crystal & case & theory & remark & result \\
\hline
Cd(0001)–lithium niobate-structured LiTaO3(10−10) interface & - & r2SCAN+rVV10 with HSE06 band edges & - & electron barrier 0.79 eV \\
LiAlGe(100) (F-43m) with a TiIr3(100) (Pm-3m) overlayer & - & r2SCAN+rVV10 with HSE06 band edges & this method failed a lab check: a barrier's change between two metals on one substrate & electron barrier 0.23 eV; hole barrier 0.10 eV \\
Fm-3m Rh(100) on P-4m2 AlInAs2(001) [zincblende (100)] & - & r2SCAN+rVV10 with HSE06 band edges & this method failed a lab check: a barrier's change between two metals on one substrate & electron barrier 0.57 eV; hole barrier 0.82 eV \\
InAs covered by amorphous HfTiO4 & - & r2SCAN with hybrid band edges & a learned potential made the glass; this method failed its lab check & electron barrier 2.378 eV; hole barrier 2.516 eV \\
amorphous Hf0.7Ti0.3O2 on Ge & - & r2SCAN with hybrid band edges & a learned potential made the glass; this method failed its lab check & electron barrier 1.881 eV; hole barrier 2.792 eV \\
CdTe(110) (F-43m) with a Nb4O5(100) (P4_2/nmc) overlayer & - & r2SCAN+rVV10 with HSE06 band edges & this method failed a lab check: a barrier's change between two metals on one substrate & electron barrier -0.11 eV; hole barrier 1.40 eV \\
BAs(110) (F-43m) with a PaN(100) (Fm-3m) overlayer & - & r2SCAN+rVV10 with HSE06 band edges & this method failed a lab check: a barrier's change between two metals on one substrate & electron barrier 1.56 eV; hole barrier 0.193 eV \\
Fm-3m Ag(111) on C2/m In2Ge2O7(010) & - & r2SCAN+rVV10 with HSE06 band edges & this method failed a lab check: a barrier's change between two metals on one substrate & electron barrier 0.697 eV; hole barrier 3.18 eV \\
SnSe(010) (Cmcm) with a CuAl(001) (C2/m) overlayer & - & r2SCAN+rVV10 with HSE06 band edges & this method failed a lab check: a barrier's change between two metals on one substrate & electron barrier 0.0309 eV; hole barrier 0.459 eV \\
monolayer GaTe on Mo(110) & - & r2SCAN+rVV10 with HSE06 band edges & this method failed a lab check: a barrier's change between two contacts, against spectra & electron barrier 0.66 eV; hole barrier 1.463 eV \\
InGaP2(100) (P-4m2) [zincblende (110)] with a CoSi(100) (P2_13) overlayer & - & r2SCAN+rVV10 with HSE06 band edges & this method failed a lab check: a barrier's change between two metals on one substrate & electron barrier 0.87 eV; hole barrier 0.91 eV \\
VAu2 on InAlAs2(001) & - & r2SCAN with HSE06 band edges & this method failed its lab check & electron barrier 0.71 eV; hole barrier 0.65 eV \\
RhSi/Si(110) interface, with interfacial Mg & - & r2SCAN with HSE06 band edges & this method failed its lab check & electron barrier 0.56 eV; hole barrier 0.56 eV \\
SnO2(100) (P4_2/mnm) with a PtSe2(0001) (P-3m1) overlayer & - & r2SCAN+rVV10 with HSE06 band edges & this method failed a lab check: a barrier's change between two metals on one substrate & electron barrier -0.253 eV; hole barrier 3.11 eV \\
TaPd3/CdZnTe2(110) interface & - & r2SCAN with HSE06 band edges & this method failed its lab check & electron barrier 0.71 eV; hole barrier 0.77 eV \\
Ga2AsP(100) (P-4m2) [zincblende (110)] with a Fe4N(110) (Pm-3m) overlayer & - & r2SCAN+rVV10 with HSE06 band edges & this method failed a lab check: a barrier's change between two metals on one substrate & electron barrier 1.29 eV; hole barrier 0.47 eV \\
Si3Ge covered by amorphous Sc0.8Ta0.2O1.24N0.31 & - & r2SCAN with hybrid band edges & a learned potential made the glass; this method failed its lab check & electron barrier 1.305 eV; hole barrier 2.404 eV \\
ZrSi2/Si(001) interface, with interfacial Ba & - & r2SCAN with HSE06 band edges & this method failed its lab check & electron barrier 0.30 eV; hole barrier 0.82 eV \\
Sn/SiGe(001) interface & - & r2SCAN with HSE06 band edges & - & electron barrier 0.798 eV; hole barrier 0.236 eV \\
Gd3Si5/GaAs(001) interface & - & r2SCAN with HSE06 band edges & this method failed a lab check: a barrier's change between two contacts on one III–V crystal; this method failed a lab check: a barrier's change between two nitrides or other such compounds on Si or Ge; 4f levels left out & electron barrier 0.170 eV; hole barrier 1.06 eV \\
Sb2S3(100) (Pnma) with a MoP(10-10) (P-6m2) overlayer & - & r2SCAN+rVV10 with HSE06 band edges & this method failed a lab check: a barrier's change between two metals on one substrate & electron barrier 0.467 eV; hole barrier 1.32 eV \\
Co(0001)–scheelite-structured CaMoO4(112) interface & - & r2SCAN+rVV10 with HSE06 band edges & the interface didn't stay intact & electron barrier 0.88 eV \\
Co_Ti at the C54-TiSi2(311)/Si(111) interface & 1.3×10¹⁴ cm⁻² & r²SCAN & another sort of site lies lower; an idealized interface; this method failed its lab check & electron barrier 0.34 eV; hole barrier 0.44 eV \\
BaTe(100) (Fm-3m) with a Cu2GeTe3(010) (Imm2) overlayer & - & r2SCAN+rVV10 with HSE06 band edges & this method failed a lab check: a barrier's change between two metals on one substrate & electron barrier 1.05 eV; hole barrier 0.991 eV \\